Calculated properties

r2SCAN predicts that InPtPd2 (Pmmn, No. 59) has a formation energy relative to the convex hull of 28 meV per atom, a cohesive energy (E_coh) of 4.52 eV/atom, a Fermi-level density of states of 0.39 per eV per atom, a bare Sommerfeld coefficient of 3.64 mJ/(mol K²), a crystallographic density Dx of 13.48 g cm⁻³ and a heat of formation with spin-orbit effects included of -0.438 eV/atom.
PBEsol+DMFT predicts that a (010)-oriented film of Pt2TaSi3 (about 9 Å thick (on the ordered crystal's own axes), with V for the outermost Ta) has an electronic specific heat coefficient Cel/T of 15.018 mJ/(mol K²).
In the lab, FeF3 (R-3c) shows a standard entropy of 98.4 J/(mol K) (298 K). PET-OMat, harmonic, on a structure that the potential relaxed and DFT didn't predicts that FeF3 (ferric fluoride) (P6322, No. 182) has an upper-to-lower edge frequency ratio of the lowest phonon band gap (machine-learning potential, 1 if no gap) of 1, an EZP (ML potential) of 53.3 meV per atom and a vibrational entropy at 298 K from a machine-learning potential of 88.8 J/(mol K).
r2SCAN predicts that CoFeW (Imma, No. 74) has a formation energy relative to the convex hull of 254 meV per atom, a cohesive energy (E_coh) of 5.68 eV/atom, a Fermi-level density of states of 1.11 per eV per atom, a bare Sommerfeld coefficient of 7.86 mJ/(mol K²), a crystallographic density Dx of 13.25 g cm⁻³ and a heat of formation with spin-orbit effects included of 0.115 eV/atom.
r2SCAN predicts that AgBa4 (Pm-3m, No. 221) has a formation energy relative to the convex hull of 37 meV per atom, a cohesive energy (E_coh) of 2.27 eV/atom, a Fermi-level density of states of 0.71 per eV per atom, a bare Sommerfeld coefficient of 8.35 mJ/(mol K²) and a crystallographic density Dx of 3.69 g cm⁻³.
r2SCAN gives Ti2ZrO6 (Cm, No. 8) a constant-volume heat capacity (Cv, 50 K) of 19.8 J/(mol K), a constant-volume heat capacity (Cv, 100 K) of 61.2 J/(mol K), a constant-volume heat capacity (Cv, 200 K) of 128.7 J/(mol K), a constant-volume heat capacity (Cv, 298 K) of 166.5 J/(mol K), a constant-volume heat capacity (Cv, 600 K) of 206.1 J/(mol K) and a constant-volume heat capacity (Cv, 1000 K) of 216.9 J/(mol K).
r2SCAN gives Au3Ni13 (Amm2, No. 38) a formation energy relative to the convex hull of 103 meV per atom, a cohesive energy (E_coh) of 4.32 eV/atom, a Fermi-level density of states of 1.15 per eV per atom, a bare Sommerfeld coefficient of 43.4 mJ/(mol K²), a crystallographic density Dx of 11.75 g cm⁻³ and a heat of formation with spin-orbit effects included of 0.088 eV/atom.
PBEsol predicts that TaCu3Se2Te2 (Cmm2, No. 35) has a softest optical mode frequency at q = 0 (negative if unstable) of 64.46 cm-1, a mean coefficient of linear thermal expansion at room temperature of 11.90 ppm/K, a mean Gruneisen parameter ⟨γ⟩ (300 K) of 0.811, a heat capacity at room temperature under constant pressure of 192.16 J/(mol K) and a 298.15 K entropy of 303.92 J/(mol K).
PBEsol+DMFT predicts that NiPtIrTa (I-4m2, No. 119) has an electronic specific heat coefficient Cel/T of 8.508 mJ/(mol K²).
PBEsol+DMFT predicts that Co5FeZr6 (Cmmm, No. 65) has an electronic specific heat coefficient Cel/T of 62.41 mJ/(mol K²).
r2SCAN+rVV10 gives SnSe3 (P21/m) a formation energy relative to the convex hull of 153 meV per atom, a cohesive energy (E_coh) of 3.07 eV/atom, a Fermi-level density of states of 0.14 per eV per atom, a bare Sommerfeld coefficient of 1.32 mJ/(mol K²), a crystallographic density Dx of 5.42 g cm⁻³ and a heat of formation with spin-orbit effects included of -0.176 eV/atom.
r2SCAN+rVV10 predicts that Ca2SrAs2 (P-3m1, No. 164) has a constant-volume heat capacity (Cv, 50 K) of 44.0 J/(mol K), a constant-volume heat capacity (Cv, 100 K) of 87.5 J/(mol K), a constant-volume heat capacity (Cv, 200 K) of 113.0 J/(mol K), a constant-volume heat capacity (Cv, 298 K) of 119.0 J/(mol K), a constant-volume heat capacity (Cv, 600 K) of 123.5 J/(mol K) and a constant-volume heat capacity (Cv, 1000 K) of 124.0 J/(mol K).
PBEsol+DMFT gives WV2SnS8 (P2/m) an electronic specific heat coefficient Cel/T of 53.48 mJ/(mol K²).
r2SCAN+rVV10 predicts that In3AlAs4 (P-43m) has a constant-volume heat capacity (Cv, 50 K) of 64.8 J/(mol K), a constant-volume heat capacity (Cv, 100 K) of 124.8 J/(mol K), a constant-volume heat capacity (Cv, 200 K) of 172.8 J/(mol K), a constant-volume heat capacity (Cv, 298 K) of 186.4 J/(mol K), a constant-volume heat capacity (Cv, 600 K) of 196.0 J/(mol K) and a constant-volume heat capacity (Cv, 1000 K) of 198.4 J/(mol K).
r2SCAN predicts that Sc4NBr3Cl2 (C2/m, No. 12) has a formation energy relative to the convex hull of 39 meV per atom, a cohesive energy (E_coh) of 4.66 eV/atom, a Fermi-level density of states of 0.15 per eV per atom, a bare Sommerfeld coefficient of 3.6 mJ/(mol K²) and a crystallographic density Dx of 3.92 g cm⁻³.
r2SCAN predicts that RhTcYbSi2 (I-4m2, No. 119) has a formation energy relative to the convex hull of 0.0 meV per atom, a cohesive energy (E_coh) of 5.49 eV/atom, a Fermi-level density of states of 1.02 per eV per atom, a bare Sommerfeld coefficient of 12.05 mJ/(mol K²), a crystallographic density Dx of 8.51 g cm⁻³ and a heat of formation with spin-orbit effects included of -0.888 eV/atom.
r2SCAN gives Al4GaIrSc (P4/mmm, No. 123) a formation energy relative to the convex hull of 2 meV per atom, a cohesive energy (E_coh) of 4.75 eV/atom, a Fermi-level density of states of 0.25 per eV per atom, a bare Sommerfeld coefficient of 4.20 mJ/(mol K²), a crystallographic density Dx of 5.83 g cm⁻³ and a heat of formation with spin-orbit effects included of -0.695 eV/atom.
PBEsol+DMFT predicts that Mo7Mn (P4/mmm, No. 123) (+1.6% biaxial strain in the (100) plane, other dimensions held) has an electronic specific heat coefficient Cel/T of 34.976 mJ/(mol K²).
r2SCAN predicts that Pt2Pd6Ni (C2/m, No. 12) has a formation energy relative to the convex hull of 24 meV per atom, a cohesive energy (E_coh) of 4.54 eV/atom, a Fermi-level density of states of 1.07 per eV per atom, a bare Sommerfeld coefficient of 22.68 mJ/(mol K²), a crystallographic density Dx of 13.68 g cm⁻³ and a heat of formation with spin-orbit effects included of -0.029 eV/atom.
r2SCAN predicts that Re2ThLa2N6 (I4/mmm, No. 139) has a formation energy relative to the convex hull of 46 meV per atom, a cohesive energy (E_coh) of 6.40 eV/atom, a Fermi-level density of states of 0.24 per eV per atom, a bare Sommerfeld coefficient of 6.2 mJ/(mol K²), a crystallographic density Dx of 10.43 g cm⁻³ and a heat of formation with spin-orbit effects included of -1.156 eV/atom.
PBEsol+DMFT predicts that CrMoP2 (P-6m2) (P-6m2 order with 19% unlike pairs) has an electronic specific heat coefficient Cel/T of 7.444 mJ/(mol K²).
r2SCAN gives Sm2Co5Ga2 (R-3m) a Fermi-level density of states of 0.56 per eV per atom, a bare Sommerfeld coefficient of 11.88 mJ/(mol K²), a crystallographic density Dx of 8.82 g cm⁻³ and a total magnetization excluding 4f moments of 2.48 μB per formula unit.
r2SCAN predicts that YPtSb (yttrium platinum antimonide) (F-43m, No. 216) has a S_vib(50 K) of 15.0 J/(mol K), a S_vib(100 K) of 45.0 J/(mol K), a S_vib(200 K) of 89.1 J/(mol K), a S_vib(298 K) of 117.3 J/(mol K), a S_vib(600 K) of 168.6 J/(mol K) and a S_vib(1000 K) of 206.7 J/(mol K).
r2SCAN gives Pd4Pt4Cu (I4/mmm) a formation energy relative to the convex hull of 26 meV per atom, a cohesive energy (E_coh) of 4.83 eV/atom, a Fermi-level density of states of 1.44 per eV per atom, a bare Sommerfeld coefficient of 30.51 mJ/(mol K²), a crystallographic density Dx of 15.89 g cm⁻³ and a heat of formation with spin-orbit effects included of -0.053 eV/atom.